DFT results

| Crystal | Symmetry | Functional | Fermi velocity [10⁵ m/s] |
|---|---|---|---|
| PrNi4B | P6/mmm, no. 191 | DFT (r2SCAN) | 4.02 |